Simulation summary

Within DFT (r2SCAN), SrGeS2 (Pmc2_1, orthorhombic) is found to have a formation energy relative to the convex hull of 68 meV per atom, a cohesive energy of 4.26 eV atom⁻¹ and a volumetric mass density of 3.96 g/cm3.
Within r2SCAN+U+rVV10, Fr2MnBr4 (P21/m) is found to have a formation energy relative to the convex hull of 29 meV per atom, a volumetric mass density of 4.94 g/cm3 and a formation energy E_f calculated with spin–orbit coupling (SOC) of -1.696 eV atom⁻¹.
Within r2SCAN+U+rVV10, ordered Rb0.5K0.5CoBr4 (P1, triclinic) is found to have a formation energy relative to the convex hull of 131 meV per atom and a volumetric mass density of 3.66 g/cm3.
cesium tribromide (Pnma, orthorhombic) was studied in r2SCAN+rVV10, where its formation energy relative to the convex hull equals 0.0 meV per atom, its cohesive energy equals 2.41 eV atom⁻¹ and its volumetric mass density equals 4.08 g/cm3.
Within r2SCAN+rVV10, Rb5Br4Cl (I4/mmm) is found to have a formation energy relative to the convex hull of 8 meV per atom, a cohesive energy of 3.18 eV atom⁻¹ and a volumetric mass density of 3.32 g/cm3.
K3YSc2S6 (C2/m, monoclinic) was studied in DFT (r2SCAN), where its formation energy relative to the convex hull equals 8 meV per atom, its cohesive energy equals 4.78 eV atom⁻¹ and its volumetric mass density equals 2.82 g/cm3.
Within DFT (r2SCAN), KEuFeH6 (F-43m, cubic) is found to have a formation energy relative to the convex hull of 23 meV per atom, a cohesive energy of 2.75 eV atom⁻¹ and a volumetric mass density of 4.04 g/cm3.
FrUCl6 (R-3m, rhombohedral) was studied in r2SCAN+U, where its formation energy relative to the convex hull equals 0.0 meV per atom and its volumetric mass density equals 4.02 g/cm3.
Within DFT (r2SCAN), CuSbF7 (Imma, orthorhombic) is found to have a formation energy relative to the convex hull of 0.0 meV per atom, a cohesive energy of 3.66 eV atom⁻¹, a volumetric mass density of 3.75 g/cm3 and a formation energy E_f calculated with spin–orbit coupling (SOC) of -2.255 eV atom⁻¹.
Within DFT (r2SCAN), Mg2PuN3 (Pnma) is found to have a formation energy relative to the convex hull of 0.0 meV per atom, a cohesive energy of 4.65 eV atom⁻¹, a volumetric mass density of 7.79 g/cm3 and a formation energy E_f calculated with spin–orbit coupling (SOC) of -1.198 eV atom⁻¹.
Na6Sn2Se7 (C2/c, monoclinic) was studied in r2SCAN+rVV10, where its formation energy relative to the convex hull equals 17 meV per atom, its cohesive energy equals 3.19 eV atom⁻¹, its volumetric mass density equals 3.75 g/cm3 and its formation energy E_f calculated with spin–orbit coupling (SOC) equals -1.012 eV atom⁻¹. Experiment gives Na6Sn2Se7 (monoclinic) a density of 3.71 g/cm³ (single crystal, experimental density).
Within r2SCAN+rVV10, C12H12I2N2Zn (C2/c, monoclinic) is found to have a formation energy relative to the convex hull of 138 meV per atom, a cohesive energy of 4.78 eV atom⁻¹, a volumetric mass density of 2.39 g/cm3 and a formation energy E_f calculated with spin–orbit coupling (SOC) of -0.135 eV atom⁻¹.
Within r2SCAN+rVV10, Cs2KSn2Cl7 (I4/mmm, tetragonal) is found to have a formation energy relative to the convex hull of 73 meV per atom, a cohesive energy of 3.29 eV atom⁻¹, a volumetric mass density of 3.14 g/cm3 and a formation energy E_f calculated with spin–orbit coupling (SOC) of -1.740 eV atom⁻¹.
Within DFT (r2SCAN), Na2LiAuSe2 (Ibam, orthorhombic) is found to have a formation energy relative to the convex hull of 24 meV per atom, a cohesive energy of 3.07 eV atom⁻¹, a volumetric mass density of 4.80 g/cm3 and a formation energy E_f calculated with spin–orbit coupling (SOC) of -1.026 eV atom⁻¹.
Within DFT (r2SCAN), MgZn2As2 (P-3m1, trigonal) is found to have a formation energy relative to the convex hull of 0.0 meV per atom, a cohesive energy of 2.51 eV atom⁻¹ and a volumetric mass density of 5.33 g/cm3.
Tb2Ti2O5S2 (I4/mmm, tetragonal) was studied in DFT (r2SCAN) (remark: 4f levels left out), where its formation energy relative to the convex hull equals 0.0 meV per atom and its volumetric mass density equals 5.65 g/cm3.